{"compound": "KMn2Cr3Te8", "space_group": "C2/m", "method": "r²SCAN+rVV10", "K 3p orbital occupancy per atom": 6.0, "mean energy of the filled potassium 3p states measured from the Fermi level [eV]": -14.76, "Mn 3d orbital occupancy per atom": 5.4, "mean energy of the filled manganese 3d states measured from the Fermi level [eV]": -3.39, "Cr 3d orbital occupancy per atom": 4.9, "mean energy of the filled chromium 3d states measured from the Fermi level [eV]": -2.12}